First-principles data

## Ag₃F₆Na₃O₆W₂ [R3̄]
G0W0 with the Bethe-Salpeter equation (from r²SCAN) results
remark: estimated for the indirect exciton, with the direct one at 3.37 eV
calculated optical band gap (G0W0-BSE): 3.10 eV